Simulation summary

## inverse trirutile Cr2WO6 (space group P42/mnm), start: r²SCAN
G0W0 from r²SCAN results
band gap by G0W0 from r2SCAN: 2.03 eV
least direct gap within one spin by G0W0 from r2SCAN: 2.24 eV
splitting of the conduction edge between the spins by G0W0 from r2SCAN: 0.00 eV
splitting of the valence edge between the spins by G0W0 from r2SCAN: 0.00 eV

## SrMgBiH (space group P4/nmm)
HSE06 results
remark: without LO-TO splitting
highest zone-center phonon: 780 cm⁻¹

## La4O4Se3 (space group Amm2)
r2SCAN results
static dielectric constant: 24

## Co4NiAl5 (space group P4/mmm)
r2SCAN results
plasma frequency: 3.90 eV
rms Fermi velocity: 4.73 ×10⁵ m/s
resistivity times mean free path: 16.7 ×10⁻¹⁶ Ω m²
lowest plasma frequency: 3.81 eV
highest plasma frequency: 3.94 eV
resistivity times mean free path along best axis: 16.3 ×10⁻¹⁶ Ω m²

## Si(NH3)2F4 (space group P21/c)
r²SCAN+rVV10 results
field gradient Vzz (Si): 0.70 ×10²¹ V/m²
field gradient's asymmetry (Si): 0.76
field gradient Vzz (N): -3.32 ×10²¹ V/m²
field gradient's asymmetry (N): 0.09
quadrupole coupling size (N): 1.64 MHz
highest NQR line (N): 1.27 MHz

## SrZnSbI (space group R-3m)
HSE06 results
calculated band gap: 0.6 eV

## SbTaO4 (space group I41/a)
PBEsol results
remark: without LO-TO splitting
highest zone-center phonon: 771 cm⁻¹

## TiMgGa (space group P63/mmc)
PET-MAD-S 1.6 (machine-learned potential) results
formation energy: -0.2 eV per atom

## ZnWO4(010) (P2/c)/MgWO4(010) (P2/c) heterostructure
r²SCAN+rVV10 with HSE06 band edges results
valence offset (film less substrate): 0.0487 eV
conduction offset (film less substrate): -0.417 eV

## Ti2RhPd (space group P4/mmm)
r2SCAN results
largest spin moment within a sphere: 0.48 μB

## CuNi2Ti3(PO4)6 (space group P1)
r²SCAN+U results
volume: 12 Å³ per atom

## Zr3Ga (space group Pm-3m)
r2SCAN results
colour CIELAB (L*): 80
colour CIELAB (a*): -1
colour CIELAB (b*): -2
colour CIELAB (C*): 2

## Rb2LiSbBr6 (space group Fm-3m)
r²SCAN+rVV10 results
band centre from the valence band top (filled shells, Br 4p): -2.05 eV

## Al2WMo (space group Fm-3m)
PET-MAD-S 1.6 (machine-learned potential) results
lowest optical phonon at the zone centre (negative if imaginary): -82.01 cm⁻¹

## TiCo2Al2 (space group R3m), -1% uniaxial strain along [0001]
PBEsol results
magnetic moment: 0.2 μB per atom

## Sc3AuGa5 (space group P-62m)
r2SCAN results
unscreened plasma energy of free electrons: 2.88 eV
least unscreened plasma energy over polarisations: 2.82 eV
lowest plasmon: 14.67 eV
sunlight absorbed by an opaque piece: 46 %
daylight through a 10 nm film: 16 %
width of hyperbolic range: 0.00 eV

## zinc-blende boron nitride, C-for-N substitution paired with a C-for-N substitution
r2SCAN results
transition level above valence band (+1/0): -0.12 eV
transition level above valence band (0/-1): 1.13 eV
transition level above valence band (-1/-2): 1.98 eV

## InGa7Sb8 (1 0 0) (space group F-43m), outermost layer a half-occupied layer of Ga, subsurface 4 Sb, from the bulk band edges
HSE06 results
surface ionization energy: 4.6 eV

## Pd3Pt3Cu4 (space group P2/c), 2 + 2 superlattice
r²SCAN+D3(BJ)-ATM results
volume: 14 Å³ per atom

## Ta2WV3C6 (space group C2/m), neutral vacant vanadium site (site 1 of 2), 24-atom cell
rev-vdW-DF2 results
density of states within about 0.4 eV of the Fermi level: 0.449 states/eV per atom

## HfCrP (space group P-62m)
r2SCAN results
magnetic moment: 0.7 μB per atom

## Ba2Ca(BO3)2 (space group R-3m)
HSE06 results
calculated least direct gap: 6.01 eV
calculated band gap with spin-orbit coupling: 6.01 eV

## SrCaU2O8 (space group P2/m)
PBEsol results
mean electronic relative permittivity: 6.226
long-wavelength refractive index (mean over directions): 2.495

## rock-salt calcium sulphide, at 300 K
r2SCAN results
lattice thermal conductivity: 27 W/(m K)
isotopically pure lattice thermal conductivity: 29 W/(m K)
lattice thermal conductivity in 100 nm grains: 17 W/(m K)
lattice thermal diffusivity: 16 mm²/s
isochoric heat capacity: 1.65 MJ/(m³ K)
heat capacity weighted anharmonic linewidth percent of frequency: 0.64